Computed values

We ran vdW-DF-cx on rhombohedral AgBiP<sub>2</sub>Se<sub>6</sub> (R-3, no. 148) and found that its cell volume V (hexagonal axes, Z = 6) is 1495 Å³.
We ran r²SCAN on tetragonal Pt<sub>12</sub>Ag<sub>3</sub>Sn (P4/mmm, no. 123) and found that its volume of the unit cell is 253.3 Å³, its number of atoms in the cell is 16 and its volume per atom is 15.83 Å³.
When LaCo2Al2B (P4/mmm) is calculated with GGA-PBEsol, the unit cell volume (6 atoms) is 89.05 Å³.
When orthorhombic Mn<sub>2</sub>Co<sub>3</sub>Al (Cmmm, no. 65) is calculated with MACE-MPA-0 (machine-learned potential), the cell volume is 141.6 Å³, the number of atoms in the cell is 12 and the volume per atom is 11.80 Å³.
We ran r²SCAN on chalcopyrite zinc silicon arsenide and found that its unit-cell volume (Z = 4) is 343.4 Å³.
We ran r²SCAN on orthorhombic copper zinc silicon sulfide (Pmn2<sub>1</sub>, no. 31) and found that its unit-cell volume is 286.4 Å³ and its number of formula units Z is 2.
We ran GGA-PBEsol on NbNO (I41md) and found that its unit cell volume (Z = 4) is 156.1 Å³.
When cubic Hf<sub>6</sub>GaSn (Pm-3, no. 200) is calculated with r²SCAN, the unit-cell volume (8 atoms) is 166.9 Å³.
When cubic Cd<sub>3</sub>HgTe<sub>4</sub> (P-43m, no. 215) is calculated with r²SCAN, the unit cell volume is 282.6 Å³ and the number of formula units Z is 1.
We ran AM05 on trigonal Cu<sub>2</sub>TeSe<sub>6</sub> (P-31m, no. 162) and found that its unit cell volume (9 atoms) is 181.0 Å³.
When monoclinic AlSI (P2<sub>1</sub>/m, no. 11) is calculated with r²SCAN, the volume of the unit cell is 196.1 Å³ and the number of atoms in the cell is 6.
We ran r²SCAN+rVV10 on CuSnTe2 (P2/m) and found that its conventional cell volume (8 atoms) is 225.4 Å³ and its volume per atom is 28.17 Å³.